Simulation summary

Ga5AuSc6 (Cmmm, orthorhombic)
functional: r2SCAN meta-GGA
average interband dielectric loss factor ε″ over the 800–2500 nm band: 30

GaZnAsS (R3m, rhombohedral), sulfur vacancy (VS), in the growth regime where the defect forms most readily
functional: r2SCAN with HSE06 band edges
remark: further charges may be stable
formation energy (EF = Eg/2): 1.69 eV

MnC6N2H4Br2 (P21, monoclinic)
functional: r2SCAN+rVV10
remark: without LO-TO splitting
top zone-centre optical mode: 3199 1/cm

InZr3B (Pm-3m, cubic)
functional: HSE06 hybrid DFT
computed bandgap: 0.00 eV

Bi2Sb4S4Te5 (Cm, monoclinic)
functional: PET-MAD-S 1.6+D3(BJ) (machine-learned potential)
remark: without LO-TO splitting
top zone-centre optical mode: 261 1/cm

V2P4S13 (P-1, triclinic), (10-1)-oriented surface, outermost layer 7 S, subsurface 2 S, from the bulk band edges
functional: r2SCAN+rVV10
surface ionization potential (IP): 5.76 eV

Na7CN2 (P4/mmm, tetragonal)
functional: r2SCAN meta-GGA
rms electron velocity at the Fermi level: 7.69 10⁵ m/s
Drude plasma frequency for E ∥ a: 4.65 eV
ωp,b: 4.65 eV
plasma frequency ωp along c: 1.15 eV
intermediate plasma frequency ωp normalized to the smallest ωp: 4.0

Se2S (P21, monoclinic), ε_biax = -3.6% in the (001) plane
functional: DD-PBE0
computed bandgap: 2.31 eV

skutterudite Co2Ge3Te3 (R-3, rhombohedral), arsenic substituting for tellurium (AsTe), on the 18f position with (x, y, z) = (0.05, 0.6, 0.6)
functional: r2SCAN with HSE06 band edges
remark: further charges may be stable
transition level ε(+/-) measured from the VBM: 0.06 eV
transition level ε(+/-) measured down from the CBM: 1.04 eV

NiW3P6O24 (P1, triclinic)
functional: r2SCAN+U
mean atomic volume: 13.6 Å³ per atom

Sc2PtSe (Cmcm)
functional: r2SCAN meta-GGA
remark: metallic, and in good metals electrons carry most of the heat
bulk-to-shear modulus ratio: 2.50
vl: 4.49 km s⁻¹
transverse elastic wave velocity vt: 2.30 km s⁻¹
Debye-averaged speed of sound: 2.57 km s⁻¹
Debye temp.: 283 K
κ_min: 0.69 W/m·K

tetragonal MgSiAs2(001) with a tetragonal ZnSnP2(100) overlayer, coincidence cell 3
functional: r2SCAN+rVV10
minimum atom–atom separation across the interface: 2.26 angstrom

ZrSe3 (P21/m), P on Se's site, site 2e at 0.04 0.25 0.83
functional: r2SCAN+rVV10 with HSE06 band edges
PL band width W(300 K) for electron capture by the 0 state: 0.27 eV

Li2HgGeS2Se2 (Fmm2), -1% biaxial strain in the (001) plane
functional: DFT (PBEsol)
computed smallest direct gap: 1.167 eV

La6As2SeS3 (C2/m, monoclinic)
functional: r2SCAN+rVV10
mean atomic volume: 27.1 Å³ per atom

MgSrBaSb2 (Cmc21, orthorhombic)
functional: r2SCAN+rVV10
heat capacity per unit mass at constant volume and 298 K: 0.245 J g⁻¹ K⁻¹

RhZnF6 (R-3, rhombohedral), (01-12)-oriented surface, outermost layer F, subsurface 2 F
functional: r2SCAN meta-GGA
surface energy: 0.32 J/m2

CuPt4CoRu2 (P4/mmm, tetragonal), ε_biax = -0.5% in the (001) plane
functional: HSE06 hybrid DFT
magnetic moment: 1.01 μB per atom

Ba2SrNbO6 (C2/m)
functional: r2SCAN meta-GGA
formation energy per atom: -2.91 eV atom⁻¹

RbCmCl4 (P-1)
functional: HSE06 hybrid DFT
computed smallest direct gap: 5.97 eV
computed Eg^SOC: 5.44 eV

LaOS (Cmce, orthorhombic)
functional: r2SCAN meta-GGA
S 3p orbital occupancy per atom: 4.3
occupied S 3p band center relative to the valence band maximum: -3.20 eV

Ni3MgLa2As4 (P-4m2, tetragonal)
functional: r2SCAN meta-GGA
La 5d orbital occupancy per atom: 2.3
La 4f orbital occupancy per atom: 0.2
mean energy of the filled lanthanum 4f states measured from the Fermi level: -1.97 eV
Ni 3d orbital occupancy per atom: 8.9
mean energy of the filled nickel 3d states measured from the Fermi level: -2.04 eV
As 4s orbital occupancy per atom: 1.6

ordered Ba0.5Sr0.5S (R-3m, rhombohedral)
functional: r2SCAN+rVV10
Sr quadrupolar coupling constant CQ (absolute value): 7.99 MHz
position of the highest-frequency peak in the strontium NQR spectrum: 1.33 MHz
electric field gradient Vzz at S: -0.096 ×10²¹ V/m²
quadrupole asymmetry parameter for sulfur: 0.00
S quadrupolar coupling constant CQ (absolute value): 0.161 MHz
position of the highest-frequency peak in the sulfur NQR spectrum: 0.080 MHz

Nd2IrAg (P21/m)
functional: r2SCAN meta-GGA
remark: 4f levels left out
computed bandgap: 0.00 eV

Mo3Bi10O24 (C2, monoclinic), (100)-oriented surface, outermost layer O, subsurface Bi and O, from the bulk band edges
functional: HSE06 hybrid DFT
surface ionization potential (IP): 6.99 eV

CrGdI6 (C2, monoclinic)
functional: r2SCAN+U+rVV10
hole mass 9° off [101]: 0.78 m_e
hole mass 8° off [10−1]: 3.0 m_e
mh* along b: 3.5 m_e

In3SbTe2 (Immm, orthorhombic)
functional: r2SCAN+rVV10
modulus of elasticity in shear: 27 GPa
Young modulus: 69 GPa

Sr3CoC3N3 (P63/m, hexagonal), carbon vacancy (VC)
functional: HSE06 hybrid DFT
transition level ε(-/2-) measured from the VBM: 1.60 eV
transition level ε(-/2-) measured down from the CBM: 0.09 eV

AuLa2Rb3S4 (R-3m, rhombohedral)
functional: HSE06 hybrid DFT
computed bandgap: 2.73 eV

TiGeO4 (Cmmm, orthorhombic), gap: HSE06
functional: the Bethe-Salpeter equation (on r2SCAN's bands)
Bethe-Salpeter binding energy Eb of the first singlet exciton: 0.284 eV
offset above S1 of the lowest singlet exciton that is not optically dark: 218 meV
exciton singlet–triplet splitting: 10.8 meV

BiSbTe3 (R3m, rhombohedral), bismuth-on-antimony antisite defect (BiSb), in the growth regime where the defect forms most readily
functional: r2SCAN+rVV10 with HSE06 band edges
E_form at the VBM (q = 0): -0.02 eV

SnCuGdTe3 (Cmcm, orthorhombic)
functional: r2SCAN+rVV10
mean atoms-in-molecules (AIM) basin volume for Gd: 18.3 Å³
mean atoms-in-molecules (AIM) basin volume for Cu: 16.0 Å³
mean atoms-in-molecules (AIM) basin volume for Sn: 25.5 Å³
mean atoms-in-molecules (AIM) basin volume for Te: 37.0 Å³